| formula | symmetry | system | theory | remark | result | experimental value |
|---|---|---|---|---|---|---|
| ullmannite-type NiSbSe | - | - | r2SCAN | - | density of states at the Fermi level with spin-orbit coupling 0.46 per eV per atom | - |
| copper indium sulfide (CuInS2) | #33 | (010) face, 7.7 Å film | r2SCAN | - | computed band gap 1.00 eV | bulk CuInS2 (chalcopyrite, I-42d): band gap = 1.53 eV |
| ScAlCO | R-3m | at 600 K | r2SCAN | - | 100 × F_cubic/F_harmonic at classical thermal displacements 20; percentage of the inverse lifetime of heat-carrying phonons due to four-phonon collisions 9; percentage contribution of tunneling to thermal conductivity 7 | - |
| alpha-ZnP2O6 | C2/c | - | r2SCANh | - | computed band gap 6.83 eV | - |
| Co5Ge2 | #185 | - | r2SCAN | - | closest Co–Ge contact distance 2.35 Å; smallest cobalt–cobalt separation d_min 2.45 Å | - |
| Na4P4O8N4H4·2H2O | #15 | (100) face, terminated by a half-occupied layer of Na2H2, with O beneath | r2SCAN | - | ESS − EV (filled surface states) 0.15 eV; azimuthally averaged tensile surface stress 0.5 N/m | - |
| BaPd6In12 | R-3m | - | r2SCAN | - | bare Drude plasma energy 3.58 eV; lowest unscreened intraband plasma energy over electric-field directions 3.37 eV; position of the lowest plasmon resonance 10.91 eV; localized surface plasmon resonance quality factor −ε1/ε2 at 633 nm 0.62; solar absorptivity of the opaque material 29 %; T_lum (film thickness 10 nm) 22 % | - |
| PbPo | Fm-3m | (110) surface, ending in PbPo over PbPo, from the bulk band edges | HSE06 | - | surface electron affinity 3.98 eV | - |
| Sc2AuSi3 | Fmmm | - | r2SCAN | - | R(450 nm) 48 %; R(550 nm) 52 %; R(633 nm) 52 %; R(650 nm) 52 % | - |
| post-perovskite magnesium metagermanate | - | at 8 GPa | HSE06 | - | cell parameter a 2.773 Å; b 9.193 Å; unit-cell edge length c 6.837 Å; mass density 5.523 g/cm^3; average nearest-neighbor distance 1.907 Å; shortest bond length from O to its first coordination sphere 1.873 Å | MgGeO3 (ilmenite, R-3) at ambient pressure: density = 4.97 g/cm³ |
| Hf3Pd2Si4 | #12 | - | r2SCAN | - | worst-axis ρ0λ 28.3 ×10⁻¹⁶ Ω m² | - |
| LiCdZn2F8 | C2/m | - | HSE06 | - | computed band gap in one spin channel 6.90 eV | - |
| Hf4Ru5Ga | #123 | - | r2SCAN | - | spectral position of the reflectivity minimum 460 nm; R at the reflectance dip 47 % | - |
| TmHg | Pm-3m | (110) surface, 5.2 Å film | SevenNet-0 (machine-learned potential) | - | E_surf 0.72 J m⁻² | - |
| Rh3Cu6In2Sn | C2/m | - | vdW-DF-cx | doubtful: it includes the strain energy of another functional's geometry | energy of mixing ΔE_mix (reference states: RhCu2In and RhCu2Sn, both in space group P4/mmm) -8.535 meV/atom | - |
| ScTeS | #63 | - | r2SCAN+rVV10 | - | closest Sc–S contact distance 2.57 Å; smallest tellurium–tellurium separation d_min 2.85 Å | - |